Simulation summary

formula, symmetry, functional, result
monoclinic Ca2Al2SiO7 (dicalcium aluminosilicate), "Cc, No. 9", r²SCAN, unit cell volume (48 atoms) 612.5 Å³
SrAuBi, P4/nmm, PET-MAD-S 1.6 (machine-learned potential), unit cell volume 181.3 Å³; number of atoms in the cell 6
triclinic BeCd2S4Se2Zn3, "P1, No. 1", r²SCAN, unit cell volume 254.9 Å³; number of formula units Z 1
orthorhombic Al3As5Ga3N, "Pmm2, No. 25", LDA, unit cell volume 243.5 Å³; number of formula units Z 1
orthorhombic LiRh2Si, "Immm, No. 71", r²SCAN, unit cell volume (8 atoms) 94.71 Å³; volume per atom 11.84 Å³
rhombohedral Mg3STe4Zn2, "R3m, No. 160", HSE, unit cell volume (hexagonal axes) 891.6 Å³; number of formula units Z 3; volume per atom 29.72 Å³
hexagonal FrO12Te2V3, "P6_3, No. 173", r²SCAN, unit cell volume 526.7 Å³; number of atoms in the cell 36
hexagonal TiS (titanium monosulphide), "P6_3/mmc, No. 194", vdW-DF2, unit cell volume (Z = 2) 65.06 Å³
hexagonal Co8Sn4Y3, "P6_3mc, No. 186", r²SCAN, unit cell volume (30 atoms) 512.7 Å³; volume per atom 17.09 Å³
trigonal H2La2SeTe, "P-3m1, No. 164", r²SCAN, unit cell volume (6 atoms) 128.4 Å³
beta-dimagnesium silicide, -, SevenNet-0 (machine-learned potential), unit cell volume (Z = 4) 257.6 Å³
Ti2V2CN3, R-3m, MACE-MPA-0 (machine-learned potential), unit cell volume (hexagonal axes) 222.0 Å³; number of atoms in the cell 24
tetragonal Cu2RhZr, "I4/mmm, No. 139", r²SCAN, unit cell volume 115.5 Å³; number of formula units Z 2
tetragonal MgSe2Zn, "P-4m2, No. 115", SCAN+rVV10, unit cell volume 96.47 Å³; number of formula units Z 1; volume per atom 24.12 Å³
orthorhombic BaH4NiSr, "Cmcm, No. 63", HSE, unit cell volume (Z = 4) 442.8 Å³
rhombohedral AlBi4In3, "R3m, No. 160", r²SCAN, unit cell volume (hexagonal axes) 886.6 Å³; number of formula units Z 3
tetragonal Fe2O5Pb2, "P4mm, No. 99", r²SCAN+U, unit cell volume (9 atoms) 128.5 Å³
orthorhombic AgNi2Pr2, "Cmmm, No. 65", r²SCAN, unit cell volume (Z = 2) 213.7 Å³; volume per atom 21.37 Å³
monoclinic Ge6PbSi4Sn, "Cm, No. 8", SevenNet-0 (machine-learned potential), unit cell volume (Z = 2) 597.3 Å³
rhombohedral GaInN2, "R3m, No. 160", HSE, unit cell volume (hexagonal axes) 321.4 Å³; number of formula units Z 6
monoclinic CNOS, "C2/c, No. 15", r²SCAN+D4, unit cell volume (32 atoms) 517.8 Å³
trigonal Eu2O2S, "P-3m1, No. 164", r²SCAN, unit cell volume (Z = 1) 87.90 Å³
tetragonal NbPt4V3, "I4/mmm, No. 139", HSE, unit cell volume 230.6 Å³; number of atoms in the cell 16
orthorhombic ordered Cd0.25Zn0.75S, "Amm2, No. 38", GGA-PBEsol, unit cell volume 345.3 Å³; number of atoms in the cell 16
rhombohedral As6C5Zr10, "R-3m, No. 166", r²SCAN, unit cell volume (hexagonal axes) 1059 Å³; number of atoms in the cell 63; volume per atom 16.81 Å³
trigonal AgPt2S3, "P-3m1, No. 164", B1WC, unit cell volume 216.7 Å³; number of atoms in the cell 12
tetragonal AgAl2Ir2NiTi2, "P-4m2, No. 115", r²SCAN, unit cell volume (Z = 1) 115.1 Å³
Ga2AsPSe6Te2, P1, PET-OMat-S (machine-learned potential), unit cell volume (Z = 1) 359.8 Å³
tetragonal BiCu3Se4, "I-42m, No. 121", LDA, unit cell volume (16 atoms) 353.6 Å³
beta-B2O3, Cmc21, r²SCAN+D3(BJ), unit cell volume 147.8 Å³; number of atoms in the cell 20
tetragonal AgGe2Hf, "P4/nmm, No. 129", r²SCAN, unit cell volume (Z = 2) 141.9 Å³; volume per atom 17.74 Å³
triclinic Hf2Se2TaTe6Zr, "P1, No. 1", HSE06+D3(BJ), unit cell volume 311.3 Å³; number of atoms in the cell 12